DFT results

At the r2SCAN meta-GGA level, 1T-platinum(IV) sulfide shows a Frohlich binding (hole) of 3 meV and a Frohlich binding (electron) of 2 meV.